At the HSE06 level, magnesium germanium phosphide (space group No. 122) (temperature: 100) shows a κL along the highest-κL direction (BTE, HSE06, 100 K) of 118.37 W/(m·K), an isotopically pure mean κL at 100 K (HSE06, BTE) of 141.76 W/(m·K), a four-phonon scattering rate normalized to the total rate for heat-carrying phonons at 100 K (BTE at the HSE06 level) of 1.1 %, a thermal-conductivity-weighted median phonon mean free path at 100 K from HSE06 BTE calculations of 1746.1 nm, a lattice thermal conductivity along the a axis at 100 K from the Boltzmann transport equation with HSE06 of 105.36 W/(m·K) and a κ_lat along the b axis at 100 K from the phonon Boltzmann equation in HSE06 of 105.36 W/(m·K).